Task: estimate the r2SCAN meta-GGA result for Nb3ZnC [Cmcm].
Answer: elastic modulus c11 269 GPa, elastic modulus c12 179 GPa, elastic modulus c13 162 GPa, elastic modulus c22 280 GPa, elastic modulus c23 108 GPa and elastic modulus c33 334 GPa

Q: What does HSEsol give for FeTa5 [P4/mmm] (ε_biax = +2.4% in the (100) plane, all other strains zero)?
A: The magnetic moment is 0.13 Bohr magnetons per atom.